* monoclinic Rb2La2CeS6 (C2/m): r²SCAN+rVV10 conventional cell volume 707.5 Å³, number of formula units Z 2, volume per atom 32.16 Å³